According to a hydrogen-like model (on r²SCAN+rVV10's band mass), N on the Se site in MgHgSeS (space group #160) (remark: a hydrogen-like estimate) has an acceptor ionisation energy (E_A − E_V) of 0.06 eV and a deepest defect energy level (above the VBM or below the CBM, whichever is closer) of 0.06 eV. According to r²SCAN, against HSE06's band edges, an interstitial P atom in α-Mg2C3 has an acceptor ionisation energy (E_A − E_V) of 1.28 eV and a deepest defect energy level (above the VBM or below the CBM, whichever is closer) of 1.14 eV.